Computed values

compound & space group & method & unit cell volume [Å³] & number of formula units Z \\
\hline
magnesium chromium oxide (MgCrO4) & C2/m, #12 & HSE & 594.7 & 8 \\